* Pb3S2Se (P-3m1): PBEsol unit cell volume 318.0 Å³, number of formula units Z 2
* TaVS5 (P-1): r2SCAN conventional cell volume 275.4 Å³, number of atoms in the cell 14, volume per atom 19.67 Å³
* RbHg2AlTe4 (I222): PBEsol unit cell volume (Z = 2) 572.3 Å³
* Dy2Ge3O9 (P-1): r2SCAN cell volume (28 atoms) 322.8 Å³
* BiSI (Pmmn): r2SCAN+rVV10 volume of the unit cell 211.7 Å³, number of formula units Z 2, volume per atom 35.29 Å³
* Yb2RuB6 (Pbam): r2SCAN volume of the conventional unit cell (36 atoms) 372.2 Å³, volume per atom 10.34 Å³
* Sr2Ca2BiSbO (I4mm): r2SCAN+rVV10 unit cell volume 389.9 Å³, number of atoms in the cell 14
* Sc17SnB36 (R-3m): r2SCAN unit cell volume (hexagonal axes, Z = 3) 1631 Å³, volume per atom 10.07 Å³
* caesium orthovanadate (Pmn2_1): PBE volume of the unit cell (16 atoms) 427.4 Å³
* OsNiF6 (R-3): PBEsol unit cell volume (hexagonal axes, 24 atoms) 296.5 Å³, volume per atom 12.35 Å³
* NbW2CoB3 (Cmcm): r2SCAN cell volume 293.7 Å³, number of formula units Z 4
* Mn3Ir (Pm-3m): MACE-MPA-0 (machine-learned potential) cell volume 49.32 Å³, number of atoms in the cell 4
* rubidium tribromide (P-1): B1WC cell volume (8 atoms) 342.6 Å³
* CuInBr4 (I-4): r2SCAN-L (remark: doubtful: it relaxed to a cell whose proportions differ from the given one's by over 8%) unit cell volume (12 atoms) 374.6 Å³
* HgScO2 (R-3m): PBEsol conventional cell volume (hexagonal axes, 12 atoms) 174.2 Å³
* CaCuSb (P4/nmm): OFR2 unit cell volume (6 atoms) 133.9 Å³
* ilmenite-type lithium metaarsenate: HSE06 unit cell volume (hexagonal axes) 285.6 Å³, number of formula units Z 6
* Cs4WSeO6 (P3): LDA unit-cell volume 293.9 Å³, number of formula units Z 1, volume per atom 24.50 Å³
* gallium monoarsenide: r2SCAN volume of the unit cell (8 atoms) 183.2 Å³, volume per atom 22.90 Å³
* MgScN (P3m1): r2SCAN volume of the conventional unit cell 1179 Å³, number of formula units Z 26, volume per atom 15.12 Å³
* Hf2SnS6 (P-1): PET-OMAD-S+D3(BJ) (machine-learned potential) unit cell volume (9 atoms) 185.9 Å³
* dirubidium tetraborate (Fdd2): r2SCAN+rVV10 cell volume V 1449 Å³, number of atoms in the cell 104
* YMgRh4In2 (P4/mmm): r2SCAN conventional cell volume (Z = 1) 134.2 Å³, volume per atom 16.77 Å³
* Ca2Tb3Si3 (Cmcm): r2SCAN unit cell volume (32 atoms) 829.4 Å³
* TlIn2VCl6 (P2_1/c): r2SCAN+U+rVV10 conventional cell volume 538.6 Å³, number of atoms in the cell 20
* IrPtCu2Al4 (P3m1): HISS+SOC unit cell volume 116.2 Å³, number of atoms in the cell 8
* ditantalum pentoxide (Cmmm): PBE unit cell volume 197.4 Å³, number of formula units Z 2, volume per atom 14.10 Å³
* AuGeAs (C2): r2SCAN volume of the conventional unit cell 261.0 Å³, number of formula units Z 4
* PdNi (R-3m): PBEsol unit cell volume (hexagonal axes) 76.24 Å³, number of formula units Z 3
* Mg4NbRh4Ga (R-3m): r2SCAN cell volume (hexagonal axes) 464.1 Å³, number of formula units Z 3
* ScBAlN3 (P3m1): PBE cell volume V (6 atoms) 62.26 Å³, volume per atom 10.38 Å³
* FeRh4Al5 (P4/mmm): r2SCAN cell volume V (Z = 1) 128.4 Å³